DFT results

rock-salt TbTe(100) grown on MAX-phase V2GaC(10-10) by r2SCAN+rVV10 -> ideal work of separation (W_sep) 1.14 J m⁻², minimum interfacial distance 2.38 Å, work function of TbTe minus that of V2GaC -0.97 eV